- orthorhombic CrO (Cmcm, orthorhombic): r2SCAN+U net moment per formula unit 0.00 μB
- orthorhombic MnB₂ (Pmmn, orthorhombic): PBEsol total spin moment per formula unit 0.22 μB
- Chevrel-phase Mo₃S₄: r2SCAN+rVV10 magnetic moment 0.00 μB per formula unit
- hexagonal CePtIn (P-62m, hexagonal): PBE total magnetic moment 0.00 μB/formula unit
- rhombohedral K₂AuGa (R3m, rhombohedral): r2SCAN+rVV10 magnetic moment per formula unit 0.00 μB
- GaSnO2 (P-3): r2SCAN+rVV10 net magnetic moment 0.00 μB per formula unit
- monoclinic Pt₃₁GeS₃₂ (Cm, monoclinic): r2SCANh total spin moment 0.00 μB per formula unit
- Mn3Co4Si (I4/mmm): r2SCAN total spin moment 13.00 μB per formula unit
- rhombohedral Hf₂V₃Al (R-3m, rhombohedral): r2SCAN total magnetic moment 0.00 μB/formula unit
- monoclinic Mg₃₀HgZnSe₃₁ (Cm, monoclinic): r2SCAN+rVV10 magnetic moment 0.00 μB/formula unit
- O1-CoO₂: LDA (remark: other calculations of this phase find no net moment) net magnetic moment 0.72 μB/formula unit
- tetragonal Bi₂O₃ (P-42₁c, tetragonal): HSE06 net magnetic moment 0.00 μB per formula unit
- rhombohedral HfTa₃O₆ (R-3, rhombohedral): r2SCAN total magnetic moment per formula unit 0.00 μB
- BaRh2 (Fd-3m): r2SCAN+rVV10 magnetic moment 0.5 μB per formula unit
- α-CuGaO₂: r2SCANh net moment per formula unit 0.00 μB
- orthorhombic FeCoNi₃ (Cmcm, orthorhombic): PBEsol magnetic moment per formula unit 6.37 μB
- orthorhombic Cs₃V₂F₉ (Ama2, orthorhombic): r2SCAN+U net moment per formula unit 0.00 μB
- tetragonal MgAl₂S₄ (I-42m, tetragonal): PBEsol total magnetic moment 0.00 μB per formula unit
- rhombohedral MgV(OH)₆ (R3, rhombohedral): r2SCAN+U+rVV10 magnetic moment 1.00 μB/formula unit
- rhombohedral Mn₄HgSTe₄ (R3m, rhombohedral): BLYP (remark: not the ground state) M_tot per f.u. 19.78 Bohr magnetons
- rhombohedral TiGaF₆ (R-3, rhombohedral): PBEsol total magnetic moment per formula unit 1.00 μB
- monoclinic Ti₆In₂O (C2/m, monoclinic): r2SCAN total spin moment 0.00 μB/formula unit
- orthorhombic CsSrAsS₄ (Pnma, orthorhombic): r2SCAN+rVV10 total spin moment 0.00 μB/formula unit
- monoclinic Hf₂TiNbO₈ (P2, monoclinic): PBEsol (remark: another spin order may be lower) total spin moment per formula unit 0.67 μB
- rock-salt HoS: PBE (remark: 4f moments left out) total spin moment per formula unit 0.00 μB
- rhombohedral YMg₂Cr₃S₈ (R-3m, rhombohedral): r2SCAN magnetic moment 0.00 μB/formula unit
- tetragonal Hf₂VMoSi₂ (P-4m2, tetragonal): r2SCAN (remark: the magnetic order is undecided) total spin moment 0.00 μB per formula unit
- Ra2BaUO6 (P1): PBEsol net magnetic moment 0.00 μB/formula unit
- monoclinic Ni₃Pt₄Ga₂ (C2/m, monoclinic): r2SCAN net magnetic moment 2.19 μB per formula unit
- rhombohedral PuGa₃: r2SCAN total spin moment 0.00 μB per formula unit
- trigonal MnFePtNi₉ (P3m1, trigonal): PBE (remark: another spin order may be lower) magnetic moment per formula unit 11.95 μB
- monoclinic Cd₃TeO₅ (P2₁, monoclinic): r2SCAN+rVV10 magnetic moment 0.00 μB per formula unit